When In₂Al₃N₅ in R3m (+2% biaxial strain in the (0001) plane) is calculated with HSE06, the calculated band gap is 2.1 eV. When Ba2Ca2Sb2Se in I4/mmm is calculated with HSE06, the calculated band gap is 1.0 eV. We ran HSE06 on LaB₃O₆ in C2/c and found that its calculated band gap is 7.4 eV. We ran r2SCAN on TaRuP in Pnma (on the lattice of TaFeP) and found that its calculated band gap is 0.0 eV. We ran PBE0 on Ba₃Mo₂O₇ in I4/mmm and found that its calculated band gap is 2.2 eV. We ran HSE06 on Na2Tl3OsO6 in C2/m and found that its calculated band gap is 0.1 eV. When NaCuSnS₃ in P2₁/m is calculated with HSE06, the calculated band gap is 0.9 eV. We ran HSE06 on Ta₂BeCo₃ in R3̄m and found that its calculated band gap is 0.0 eV. When Co2Fe2Ni3 in Cm is calculated with HISS, the calculated band gap is 0.0 eV. We ran HSE06 on Ra2PoO in P4/nmm and found that its calculated band gap is 2.5 eV. When ScPSe4 in P-1 is calculated with HSE06, the calculated band gap is 1.7 eV. When CsRbSnI₄ in I4mm is calculated with r²SCAN+rVV10, the calculated band gap is 0.9 eV.